Q: What does BLYP give for InBr3 [P63/m] (remark: doubtful: it relaxed to a cell whose proportions differ from the given one's by over 8%)?
A: The cell volume (Z = 2) is 387.4 Å³.

Q: What does DFT (PBEsol) give for BCT-zinc oxide?
A: The cell volume is 98.58 Å³ and the number of atoms in the cell is 8.

Q: What does DFT (r2SCAN) give for cubic Cs₂KYBr₆ [Fm-3m]?
A: The cell volume is 1629 Å³ and the number of atoms in the cell is 40.

Task: estimate the PET-OMat-S+D3(BJ) (machine-learned potential) result for spinel germanium nitride.
Answer: cell volume 561.4 Å³, number of formula units Z 8 and volume per atom 10.03 Å³

Q: What does DFT (r2SCAN) give for angelellite (Fe₄O₃(AsO₄)₂) [P-1]?
A: The cell volume (Z = 1) is 189.6 Å³.

Task: estimate the PET-MAD-S 1.6 (machine-learned potential) result for cubic radium telluride (RaTe) [Fm-3m].
Answer: cell volume (Z = 4) 385.1 Å³ and volume per atom 48.14 Å³

Q: What does WC give for rhombohedral MgGa₂SiO₆ [R3]?
A: The cell volume (hexagonal axes) is 281.4 Å³ and the number of formula units Z is 3.

Task: estimate the PBE+U result for monoclinic Ca₃Mn₂CrO₈ [P2₁].
Answer: cell volume 337.7 Å³, number of atoms in the cell 28 and volume per atom 12.06 Å³

Q: What does DFT (PBEsol) give for tetragonal Ba₂As [I4/mmm]?
A: The cell volume is 428.0 Å³, the number of formula units Z is 4 and the volume per atom is 35.67 Å³.

Q: What does DFT (PBEsol) give for Te2SiO6 [P21/c]?
A: The cell volume (Z = 2) is 244.4 Å³.

Task: estimate the DFT (r2SCAN) result for hexagonal Sc₁₁Hg₄B₂₀ [P-6m2].
Answer: cell volume (Z = 1) 414.4 Å³ and volume per atom 11.84 Å³

Q: What does DFT (r2SCAN) give for monoclinic PdAuAg₄ [C2/m]?
A: The cell volume (12 atoms) is 202.3 Å³ and the volume per atom is 16.85 Å³.

Task: estimate the MACE-MPA-0 (machine-learned potential) result for LaFeSi2 [Cmcm].
Answer: cell volume 290.1 Å³ and number of formula units Z 4

Task: estimate the DFT (PBEsol) result for triclinic Zn₃InAlSe₃S₃ [P1].
Answer: cell volume (11 atoms) 249.1 Å³ and volume per atom 22.65 Å³

Q: What does DFT (r2SCAN) give for tetragonal TiPdGe [P4/nmm]?
A: The cell volume (6 atoms) is 95.64 Å³.

Task: estimate the DFT (r2SCAN) result for Nb10Ge7 [P-31m].
Answer: cell volume (Z = 1) 284.4 Å³ and volume per atom 16.73 Å³